DFT (r2SCAN) predicts that Ta2Cu in I4/mmm has a Ta 5d projected DOS at the Fermi level (states/eV per Ta atom) of 0.82 and a Cu 3d projected DOS at the Fermi level (states/eV per Cu atom) of 0.11.
DFT (r2SCAN) predicts that Pa2H5 in Ibam has an interband ε_2 at 0.5 eV of 75, an interband ε_2 at 0.75 eV of 55, an interband ε_2 at 1 eV of 34, an interband ε_2 at 1.25 eV of 29, an interband ε_2 at 1.5 eV of 21 and an interband ε_2 at 2 eV of 11.
DFT (r2SCAN) predicts that Mg2ZnN2 in I4/mmm (+2% uniaxial strain along [100]) has a mean atomic volume of 12.0 Å³/atom.
r2SCAN+rVV10 predicts that Ag2CdGeTe2Se2 in Fmm2 has a V_zz at the Ag nucleus of 2.96 ×10²¹ V/m², an asymmetry parameter of the electric field gradient at Ag of 0.66, a V_zz at the Cd nucleus of 5.73 ×10²¹ V/m², an asymmetry parameter of the electric field gradient at Cd of 0.19, a V_zz at the Ge nucleus of -1.17 ×10²¹ V/m² and an asymmetry parameter of the electric field gradient at Ge of 0.28.